Computed values

r²SCAN predicts that Y<sub>3</sub>Pd<sub>3</sub>Ga<sub>8</sub> [C2/m] has an enthalpy of formation of -0.7 eV atom⁻¹. r²SCAN gives CaBi<sub>3</sub>O<sub>7</sub> [Pnma] a Bi 6s electron count per atom (filled states) of 1.4, a mean energy of the filled bismuth 6s states measured from the Fermi level of -8.65 eV, a Bi 6p electron count per atom (filled states) of 1.2, a mean energy of the filled bismuth 6p states measured from the Fermi level of -4.02 eV, an O 2p electron count per atom (filled states) of 5.0 and a mean energy of the filled oxygen 2p states measured from the Fermi level of -2.56 eV. HSE03 predicts that MgNbFe<sub>2</sub> [Fm-3m] has a DOS within ~0.4 eV of E<sub>F</sub> of 0.590 states/eV per atom, a spin polarisation in the vicinity of the Fermi level of -30.89 % and a largest single-site spin moment (m<sub>max</sub>) of 3.386 μB. r²SCAN+rVV10 predicts that TlGeSbO<sub>4</sub> [P2<sub>1</sub>/m] has a m<sub>e</sub>* (4° from a*) of 0.50 m_0, an electron effective mass along b of 0.87 m_0 and an electron effective mass m<sub>e</sub>* at 4° from c of 2.6 m_0.